| Compound | Space group | Case | Theory | Remark | Result | observed |
|---|---|---|---|---|---|---|
| Sn3S4Se2 | Cm | - | PET-OMAD-S+D3(BJ) (machine-learned potential) | - | energy of formation -0.51 eV/atom | - |
| Si(001) contacted by Hf$_{2}$Si, with segregated Pt | - | - | DFT-r2SCAN | - | interface energy 0.57 J/m² | - |
| Bi$_{2}$Ca$_{2}$Se$_{5}$ | No. 164 | conduction electrons | r²SCAN + SOC | The undoped crystal's own electrons and holes change the coefficient by 10 μV/K or more up to 10¹⁸ per cm³ at 600 K and up to 10¹⁹ at 900 K, and the second set's often at heavier doping and lower temperature too. Those values hang on the gap, and on giving electrons and holes the same relaxation time. r2SCAN usually makes a gap too narrow. HSE06 gives these bands a gap of 0.72 eV | Seebeck coefficient at 600 K (doping 1e+18 per cm³) -438 μV/K; Seebeck coefficient at 600 K (doping 1e+19 per cm³) -265 μV/K; Seebeck coefficient at 600 K (doping 1e+20 per cm³) -123 μV/K | - |
| Ag$_{2}$GeO$_{3}$ (silver metagermanate) | No. 19 | - | DFT-HSE06 | - | calculated band gap 1.29 eV | Ag2GeO3 (phase not stated): band gap = 1.8 eV |
| Ti3Sn7O20 | Cmmm | Al on Ti's site, site 2a at 0 0 0 | DD-RSH-CAM | further charges may be stable | transition level above valence band (0/-1) 1.66 eV; transition level below conduction band (0/-1) 3.44 eV | - |
| Fe$_{9}$O$_{10}$ | No. 2 | - | r²SCAN+U and HSE06 | - | highest polar longitudinal frequency 596 cm-1 | - |
| (001) Ni$_{3}$Co$_{4}$ surface | No. 139 | - | DFT-r2SCAN | - | work function 4.64 eV | - |
| Cu$_{3}$ErBa$_{2}$O$_{6}$ | No. 123 | - | DFT-r2SCAN | 4f levels left out | energy above hull 0.0 meV/atom; density 6.93 g/cm³; net moment without 4f moments 0.00 μB per formula unit | - |
| VO(AsO4) | Pnma | (001) surface, ending in 2 O (out of VO2) over V (out of VO2), O, As, 4 O, As, O, VO2 and VO2, from the bulk band edges | DFT-HSE06 | - | surface ionization energy 8.84 eV | - |
| Ag$_{3}$AuLa$_{2}$ | No. 25 | at 3 GPa | OFR2 | - | calculated band gap 0.00 eV | - |
| Ag$_{2}$Cs$_{3}$O$_{4}$ | No. 63 | - | DFT-r2SCAN | - | energy above hull 0.0 meV/atom; cohesive energy 3.02 eV/atom; density 5.49 g/cm³ | - |
| SeS (selenium monosulfide) | No. 5 | - | r²SCAN and r²SCAN+rVV10 | - | refractive indices for light polarised (at θ = 82° from z and φ = 180° from x) 2.241; refractive indices for light polarised (along b) 2.322; refractive indices for light polarised (at θ = 8° from z and φ = 0° from x) 2.956 | - |
| InFeTeO$_{6}$ | No. 102 | - | r²SCAN+U | - | mean electron mass 1.60 m_e | - |
| GaRhHf$_{4}$ | No. 97 | - | DFT-r2SCAN | - | bulk modulus 139 GPa | - |
| Ni$_{4}$B$_{2}$S$_{6}$O$_{25}$ | No. 147 | - | r²SCAN+U | - | other spins edge below the valence band top 0.17 eV; other spins edge above the conduction band bottom 2.07 eV | - |
| RhSbP | No. 14 | S incorporated on the P sublattice (SP), in the growth that favours it most | r²SCAN with HSE06 band edges | further charges may be stable | formation energy with Fermi level at valence band top (charge +1) 0.20 eV; formation energy with Fermi level at valence band top (charge 0) 0.81 eV | - |
| AlAuTi | No. 216 | at 600 K | DFT-r2SCAN | - | lattice thermal conductivity 11 W/(m K); isotopically pure lattice thermal conductivity 12 W/(m K); lattice thermal conductivity in 100 nm grains 6.6 W/(m K); lattice thermal diffusivity 5.3 mm²/s; isochoric heat capacity 2.17 MJ/(m³ K); heat capacity weighted anharmonic linewidth percent of frequency 1.2 | - |
| HgAg$_{4}$Si$_{2}$S$_{7}$ | No. 9 | - | DFT-r2SCAN | - | energy of formation -0.44 eV/atom | - |
| NbNiIrAl | I-4m2 | - | DFT-r2SCAN | - | plasma frequency 1.42 eV; rms Fermi velocity 2.89 ×10⁵ m/s; resistivity times mean free path 79.1 ×10⁻¹⁶ Ω m²; lowest plasma frequency 1.18 eV; highest plasma frequency 1.81 eV; resistivity times mean free path along best axis 45.4 ×10⁻¹⁶ Ω m² | - |
| Zn$_{3}$Rh$_{4}$Cr | No. 123 | - | DFT-r2SCAN | - | plasma frequency 4.01 eV; rms Fermi velocity 4.70 ×10⁵ m/s; resistivity times mean free path 15.0 ×10⁻¹⁶ Ω m²; lowest plasma frequency 3.98 eV; highest plasma frequency 4.03 eV; resistivity times mean free path along best axis 14.7 ×10⁻¹⁶ Ω m² | - |
| Cd$_{5}$Li$_{2}$O$_{5}$ | No. 12 | - | DFT-r2SCAN | - | states at the Fermi level per eV per atom of its element (Cd 4d) 0.003; states at the Fermi level per eV per atom of its element (O 2p) 0.022 | - |
| Y3Cu4B4C3 | I4/mmm | - | DFT-r2SCAN | - | interband ε2 (3 eV) 10; interband ε2 (5 eV) 5.8 | - |
| GaCo$_{7}$ | No. 225 | - | DFT-r2SCAN | - | mean Bader basin volume (Co) 11.2 Å³; mean Bader basin volume (Ga) 11.3 Å³ | - |
| CuW$_{2}$ | No. 194 | - | DFT-r2SCAN | - | density of states within about 0.2 eV of the Fermi level 0.560 states/eV per atom | - |
| CuAg$_{2}$LiBr$_{4}$ | No. 31 | - | r²SCAN+rVV10 | - | mean electron mass 0.29 m_e | - |
| Ra$_{2}$CuO$_{6}$H$_{6}$ | No. 14 | - | DFT-r2SCAN | - | hole mass (along b) 5.1 m_e; hole mass (at 4° from c) 10 m_e; hole mass (at 4° from the normal to the bc plane) 26 m_e | - |
| SrRuO$_{3}$(100) on a Mg$_{2}$GeO$_{4}$(110) substrate | - | - | r²SCAN+rVV10 | this method failed a lab check: work of separation | work of separation 3.11 J/m² | - |
| (010) NiNbZrP surface | No. 11 | 5.3 Å film | DFT-r2SCAN | - | work function 3.64 eV | - |
| rhombohedral neodymium aluminum borate | - | - | DFT-HSE06 | - | density 4.16 g/cm³; energy above competing phases 16 meV/atom | density = 4.15 g/cm³ (huntite, from lattice constants) |
| RhCo$_{2}$Ta$_{2}$ | No. 127 | - | DFT-r2SCAN | - | permittivity at 633 nm (ε1) 4.7; permittivity at 633 nm (ε2) 24 | - |
| Cu4GaGe3 | R3 | - | DFT-PBEsol | - | volume 14.3 Å³/atom | - |
| junction between GaSb and In$_{0.3125}$Ga$_{0.6875}$As$_{0.625}$Sb$_{0.375}$, coherently strained to (001)-oriented In$_{0.3125}$Ga$_{0.6875}$As$_{0.625}$Sb$_{0.375}$ | - | - | HSE06 + SOC | - | electron barrier from the first layer into the second -0.662 eV; hole barrier from the first layer into the second 0.407 eV; calculated first layer's gap 0.700 eV; calculated second layer's gap 0.445 eV | - |